Ba2(HF)3(AsF6)(BF4)2F [P63/mmc]
functional: DFT (r2SCAN)
EFG tensor eigenvalue V_zz for H: 2.03 ×10²¹ V/m²
η of the EFG at H: 0.01
size of the H NMR quadrupolar coupling C_Q: 0.141 MHz
highest H NQR frequency: 0.106 MHz

monoclinic LiSrAsS₃ [P2₁/c, monoclinic]
functional: DFT (r2SCAN)
EFG tensor eigenvalue V_zz for Li: -0.114 ×10²¹ V/m²
η of the EFG at Li: 0.48
size of the Li NMR quadrupolar coupling C_Q: 0.110 MHz
highest Li NQR frequency: 0.057 MHz
EFG tensor eigenvalue V_zz for Sr: -4.01 ×10²¹ V/m²
η of the EFG at Sr: 0.67

monoclinic AuRhTe₄ [P2/m, monoclinic]
functional: r2SCAN+rVV10
EFG tensor eigenvalue V_zz for Rh: 2.91 ×10²¹ V/m²
η of the EFG at Rh: 0.07

tetragonal Sc₃TaRu₄ [I4/mmm, tetragonal]
functional: DFT (r2SCAN)
EFG tensor eigenvalue V_zz for Ta: -1.34 ×10²¹ V/m²
η of the EFG at Ta: 0.00
size of the Ta NMR quadrupolar coupling C_Q: 103 MHz
highest Ta NQR frequency: 22.0 MHz
EFG tensor eigenvalue V_zz for Ru: -0.57 ×10²¹ V/m²
η of the EFG at Ru: 0.39

V12AlGe3 [Pmmm]
functional: DFT (r2SCAN)
EFG tensor eigenvalue V_zz for Al: 0.16 ×10²¹ V/m²
η of the EFG at Al: 0.34
size of the Al NMR quadrupolar coupling C_Q: 0.578 MHz
highest Al NQR frequency: 0.170 MHz

rhombohedral Cs₄Tl₃AgBr₈ [R-3m, rhombohedral]
functional: r2SCAN+rVV10
EFG tensor eigenvalue V_zz for Tl: 5.22 ×10²¹ V/m²
η of the EFG at Tl: 0.48
EFG tensor eigenvalue V_zz for Ag: 1.53 ×10²¹ V/m²
η of the EFG at Ag: 0.01

Ag2HgI4 [I-4]
functional: r2SCAN+rVV10
EFG tensor eigenvalue V_zz for I: 30.6 ×10²¹ V/m²
η of the EFG at I: 0.74
size of the I NMR quadrupolar coupling C_Q: 509 MHz
highest I NQR frequency: 140 MHz

SrBi5 [Cmmm]
functional: r2SCAN+rVV10
EFG tensor eigenvalue V_zz for Sr: 2.61 ×10²¹ V/m²
η of the EFG at Sr: 0.38
size of the Sr NMR quadrupolar coupling C_Q: 19.3 MHz
highest Sr NQR frequency: 3.17 MHz